{"compound": "(1 1 0) monoclinic MgSr2TeO6 surface", "space_group": "C2/m, #12", "method": "DFT (r2SCAN)", "surface energy [J/m2]": 1.36}